Crystal & Space group & Theory & Upper-to-lower edge frequency ratio of the lowest phonon band gap (machine-learning potential, 1 if no gap) & E$_{ZP}$ (ML potential) [meV atom⁻¹] & MLIP vibrational entropy S$_{vib}$ at 298 K [J/(mol K)] \\
\hline
Cu4IrO4 & Immm & PET-OMat, harmonic, on a structure that the potential relaxed and DFT didn't & 1.44 & 57.5 & 224.1 \\